Calculated properties

Compound, Space group, Case, Theory, Remark, Result
Hg2Ge2AsP3, C2, -, r2SCAN, -, vibrational free energy at 50 K 35 meV/atom; vibrational free energy at 100 K 29 meV/atom; vibrational free energy at 298 K -23 meV/atom; vibrational free energy at 600 K -160 meV/atom; vibrational free energy at 1000 K -400 meV/atom
pyrope (Mg3Al2Si3O12), -, Mn(Mg), r2SCAN with HSE06 band edges, "Its formation energy is below zero at every Fermi level, so either the crystal takes up this defect in bulk, or a competing phase that would limit it isn't listed", "zero-phonon line for electron capture in charge state +1 4.92 eV; reorganization energy for electron capture by the q = +1 defect 1.56 eV; avg. phonon energy (e⁻ capture at q = +1) 74 meV; lower bound on the HR factor for electron capture at charge +1 21.1; classical electron capture barrier for charge state +1 1.81 eV; free-to-bound emission peak (radiative electron capture, initial q = +1) 3.36 eV"
indium tin antimonide InSnSb, No. 186, [0001] axis strained uniaxially by +2.4%, mBEEF, -, calculated bandgap energy 0.00 eV
KTlIn2Br4, P2/m, -, HSE06, -, calculated bandgap energy 2.31 eV